{"formula": "rubidium zinc fluoride Rb2ZnF4", "sg": "Pnma, no. 62", "xc": "r2SCAN+rVV10", "conventional cell volume [Å³]": 511.0, "number of atoms in the cell": 28, "volume per atom [Å³]": 18.25}
{"formula": "cubic MgZrF6", "xc": "DFT (LDA)", "cell volume [Å³]": 489.2, "number of formula units Z": 4, "volume per atom [Å³]": 15.29}